Computed values

compound & space group & case & theory & remark & activation energy for Li diffusion with 2% Li vacancies from MD with a universal potential [eV] \\
\hline
lithium antimonate & C2/m & element: Li, temperature: 800, vacancies: 2 & PET-MAD, by classical dynamics & the mean slope of a curved Arrhenius plot & 0.48 \\